First-principles data

crystal; symmetry; system; functional; result; measured
ZnTiO3; P-1; under biaxial strain of +1% in the (001) plane; HSE06+BSE; "Eb^exc of the direct-exciton ground state 1.231 eV; lowest optically allowed excitonic transition energy 4.139 eV; n(589 nm) with excitonic effects 2.057"; -
YTlB2O6; R-3; -; HSE06+BSE; "Eb^exc of the direct-exciton ground state 0.871 eV; lowest optically allowed excitonic transition energy 3.921 eV; n(589 nm) with excitonic effects 1.998"; -
PSF3; Pmn2_1; at p = 1.5 GPa; HSE06+BSE; "Eb^exc of the direct-exciton ground state 2.220 eV; lowest optically allowed excitonic transition energy 4.112 eV; n(589 nm) with excitonic effects 1.653"; -
CdB2TiO6; R-3; -; G0W0+BSE; "Eb^exc of the direct-exciton ground state 0.916 eV; lowest optically allowed excitonic transition energy 4.083 eV; n(589 nm) with excitonic effects 2.086"; -
RbAsCl3F; P1; -; HSE06+BSE; "Eb^exc of the direct-exciton ground state 1.762 eV; lowest optically allowed excitonic transition energy 3.075 eV; n(589 nm) with excitonic effects 1.909"; -
Mg5ZnO6; P-6m2; under biaxial strain of +2% in the (11-20) plane; HSE06+BSE; "Eb^exc of the direct-exciton ground state 0.776 eV; lowest optically allowed excitonic transition energy 3.624 eV; n(589 nm) with excitonic effects 1.787"; -
CaTlSbBr2Cl4; C2; +3% uniaxial strain along [001]; HSE06+BSE; "Eb^exc of the direct-exciton ground state 0.733 eV; lowest optically allowed excitonic transition energy 3.134 eV; n(589 nm) with excitonic effects 2.324"; -
CsK2Ag3C6; C2/m; -; G0W0+BSE; "Eb^exc of the direct-exciton ground state 1.064 eV; n(589 nm) with excitonic effects 1.870"; -
Rb2AlGaS4; C2; -; HSE06+BSE; "Eb^exc of the direct-exciton ground state 0.905 eV; n(589 nm) with excitonic effects 2.059"; -
orthorhombic CaF2; -; -; HSE06+BSE; "Eb^exc of the direct-exciton ground state 1.546 eV; lowest optically allowed excitonic transition energy 8.474 eV; n(589 nm) with excitonic effects 1.602"; CaF2 (Fm-3m): exciton binding energy = 1 eV (single crystal, from exciton peak to conduction band bottom, spectra accuracy about 0.6 eV, X-ray emission/quantum yield spectra), refractive index = 1.431 (at 800 nm)
CuSO4; I-4; at the lattice parameters of AgSO4; G0W0+BSE; "Eb^exc of the direct-exciton ground state 4.030 eV; lowest optically allowed excitonic transition energy 5.007 eV"; -
CsHF2; R-3m; -; HSE06+BSE; "Eb^exc of the direct-exciton ground state 2.235 eV; lowest optically allowed excitonic transition energy 6.460 eV; n(589 nm) with excitonic effects 1.448"; -
CaO; P6_3/mmc; under biaxial strain of +0.75% in the (0001) plane; HSE06+BSE; "Eb^exc of the direct-exciton ground state 0.674 eV; lowest optically allowed excitonic transition energy 4.549 eV; n(589 nm) with excitonic effects 2.042"; unstrained CaO (Fm-3m): refractive index = 1.804 (extrapolated to infinite wavelength)
KZn2BS3Cl2; R32; -; HSE06+BSE; "Eb^exc of the direct-exciton ground state 0.769 eV; lowest optically allowed excitonic transition energy 3.577 eV; n(589 nm) with excitonic effects 2.125"; -
C10H24P2O4; C2/m; -; HSE06+BSE; Eb^exc of the direct-exciton ground state 2.820 eV; -
Rb2CuAuC4; P4/mmm; -; HSE06+BSE; "Eb^exc of the direct-exciton ground state 0.922 eV; lowest optically allowed excitonic transition energy 2.344 eV"; -